Computed values

Formula & Symmetry & Functional & Result \\
\hline
Hf$_{2}$O$_{13}$S$_{3}$ & R-3c & DFT-r2SCAN & volume of the unit cell (hexagonal axes) 1426 Å³; number of formula units Z 6 \\
hexagonal thorium copper hydride ThCu2H2 & P6/mmm, No. 191 & r2SCAN+rVV10 & volume of the unit cell (Z = 1) 60.62 Å³; volume per atom 12.12 Å³ \\
TiAl$_{2}$ & Fm-3m & DFT-PBEsol & volume of the unit cell 232.3 Å³; number of formula units Z 4 \\
W5Ti3 & Pm & DFT-PBEsol & volume of the unit cell (8 atoms) 127.1 Å³ \\
CaB$_{2}$C$_{2}$ & I4/mcm & r2SCAN+rVV10 & volume of the unit cell 209.4 Å³; number of formula units Z 4 \\
Cu$_{6}$NiNb$_{2}$Ti & P4mm & PET-OMat-S (machine-learned potential) & volume of the unit cell 135.6 Å³; number of atoms in the cell 10; volume per atom 13.56 Å³ \\
AlGa$_{3}$Ag & P6$_{3}$mc & DFT-r2SCAN & volume of the unit cell 170.1 Å³; number of atoms in the cell 10 \\
CdCsBr$_{2}$F & P4/mmm & r2SCAN+rVV10 & volume of the unit cell (Z = 1) 138.8 Å³ \\
WMn$_{2}$CdO$_{6}$ & R3 & r2SCAN+U+rVV10 & volume of the unit cell (hexagonal axes) 352.8 Å³; number of formula units Z 3 \\
In$_{2}$LiSbO$_{6}$ & Pmn2$_{1}$ & DFT-r2SCAN & volume of the unit cell 244.2 Å³; number of formula units Z 2 \\
CoHgF$_{5}$ & P-1 & r2SCAN+rVV10 & volume of the unit cell 177.8 Å³; number of formula units Z 2 \\
Sn$_{2}$Mn$_{2}$Ba & I4/mmm & HSE12 & volume of the unit cell 276.4 Å³; number of formula units Z 2 \\
Hg$_{2}$Cd$_{6}$S$_{3}$Se$_{5}$ & R3m & PET-OMAD-S (machine-learned potential) & volume of the unit cell (hexagonal axes) 1031 Å³; number of formula units Z 3 \\
Au$_{2}$CuIr$_{6}$Ta$_{3}$ & Immm & MACE-MPA-0 (machine-learned potential) & volume of the unit cell 368.9 Å³; number of formula units Z 2; volume per atom 15.37 Å³ \\
PtIr & Pm-3m & DFT-PBE & volume of the unit cell (Z = 1) 30.71 Å³; volume per atom 15.35 Å³ \\
Si$_{3}$GeSn$_{2}$ & I-4m2 & PET-OMAD-S (machine-learned potential) & volume of the unit cell (Z = 2) 299.0 Å³; volume per atom 24.92 Å³ \\
Be$_{2}$CuCo & P4/mmm & DFT-r2SCAN & volume of the unit cell 35.68 Å³; number of atoms in the cell 4; volume per atom 8.920 Å³ \\
LaMg$_{2}$ & Fd-3m & DFT-r2SCAN & volume of the unit cell (24 atoms) 676.9 Å³ \\
Fe8NiPd3 & P4/mmm & DFT-r2SCAN & volume of the unit cell 153.7 Å³; number of atoms in the cell 12 \\
Pd$_{9}$Ca$_{2}$Sr & R-3m & DFT-r2SCAN & volume of the unit cell (hexagonal axes) 669.6 Å³; number of atoms in the cell 36 \\
Ca2TaN3 & C2/c & DFT-r2SCAN & volume of the unit cell (Z = 8) 757.0 Å³; volume per atom 15.77 Å³ \\
AlCu$_{2}$Rh$_{2}$Ti$_{3}$ & Pmm2 & DFT-PBEsol & volume of the unit cell (Z = 1) 114.5 Å³; volume per atom 14.31 Å³ \\
Ti2Ni2GaBi & I-42d & DFT-r2SCAN & volume of the unit cell 401.2 Å³; number of formula units Z 4; volume per atom 16.72 Å³ \\
ZrTiSr$_{2}$O$_{6}$ & P4/mmm & DFT-PBEsol & volume of the unit cell 129.9 Å³; number of formula units Z 1 \\
Cr$_{2}$Zr$_{2}$Si$_{2}$C & C2/m & DFT-r2SCAN & volume of the unit cell 201.9 Å³; number of formula units Z 2; volume per atom 14.42 Å³ \\
ZrCaO$_{2}$Se & P4/mmm & DFT-PBEsol & volume of the unit cell (5 atoms) 90.30 Å³ \\
Ir$_{4}$Cu$_{3}$O$_{12}$ & Im-3 & DFT-r2SCAN & volume of the unit cell (Z = 2) 400.5 Å³ \\
orthorhombic Cl1 Cs2 I3 Zn1 & Immm, No. 71 & PET-OMat-S (machine-learned potential) & volume of the unit cell (Z = 2) 602.1 Å³; volume per atom 43.01 Å³ \\
C$_{16}$H$_{19}$ClO$_{2}$S & P-1 & r2SCAN+rVV10 & volume of the unit cell (78 atoms) 722.3 Å³; volume per atom 9.260 Å³ \\
Al$_{3}$In$_{2}$As$_{4}$P & I-4m2 & DFT-r2SCAN & volume of the unit cell 488.0 Å³; number of formula units Z 2; volume per atom 24.40 Å³ \\
Mg$_{2}$SiGeP$_{4}$ & I-4 & PET-OMat-S (machine-learned potential) & volume of the unit cell 350.3 Å³; number of formula units Z 2; volume per atom 21.89 Å³ \\
MnK$_{2}$Se$_{4}$ & I-42d & DFT-r2SCAN & volume of the unit cell 895.2 Å³; number of formula units Z 4 \\